Calculated properties

r2SCAN predicts that fluorite-type Sn2Pt (Fm-3m, cubic) (-3% [111] uniaxial strain) has a bulk resistivity × MFP, basal plane of 14.04 10⁻¹⁶ Ω m², an out-of-plane (c-axis) ρλ product of 15.32 10⁻¹⁶ Ω m², a strain-induced change in total energy of 5.877 meV per atom and a stress along the uniaxial loading direction (positive for tension) of -2.874 GPa.

LDA (VWN) gives WC-type MoP a bulk resistivity × MFP, basal plane of 12.31 10⁻¹⁶ Ω m² and an out-of-plane (c-axis) ρλ product of 8.844 10⁻¹⁶ Ω m².

PBE predicts that AlAg (I4_1/amd, tetragonal) has a bulk resistivity × MFP, basal plane of 7.998 10⁻¹⁶ Ω m² and an out-of-plane (c-axis) ρλ product of 9.130 10⁻¹⁶ Ω m².

r2SCAN gives β′-CdAg (-1.2% [111] uniaxial strain) a bulk resistivity × MFP, basal plane of 9.126 10⁻¹⁶ Ω m², an out-of-plane (c-axis) ρλ product of 8.913 10⁻¹⁶ Ω m², a strain-induced change in total energy of 0.906 meV per atom and a stress along the uniaxial loading direction (positive for tension) of -1.419 GPa.

PBEsol gives merenskyite (PdTe2) (external pressure of 3 GPa) a bulk resistivity × MFP, basal plane of 11.89 10⁻¹⁶ Ω m² and an out-of-plane (c-axis) ρλ product of 12.40 10⁻¹⁶ Ω m².

PBEsol gives fluorite-type In2Au (-3% equibiaxial strain in (001), other strain components zero) a bulk resistivity × MFP, basal plane of 11.20 10⁻¹⁶ Ω m², an out-of-plane (c-axis) ρλ product of 10.05 10⁻¹⁶ Ω m² and a mean in-plane stress σ_∥ (positive = tensile) of -5.553 GPa.

RPBE predicts that TiN (+2% [111] uniaxial strain) has a bulk resistivity × MFP, basal plane of 6.059 10⁻¹⁶ Ω m², an out-of-plane (c-axis) ρλ product of 6.450 10⁻¹⁶ Ω m², a strain-induced change in total energy of 4.618 meV per atom and a stress along the uniaxial loading direction (positive for tension) of 7.919 GPa.

r2SCAN gives bcc Ta (+1% equibiaxial strain in (001), other strain components zero) a bulk resistivity × MFP, basal plane of 4.470 10⁻¹⁶ Ω m², an out-of-plane (c-axis) ρλ product of 4.333 10⁻¹⁶ Ω m², a strain-induced change in total energy of 4.634 meV per atom and a mean in-plane stress σ_∥ (positive = tensile) of 4.140 GPa.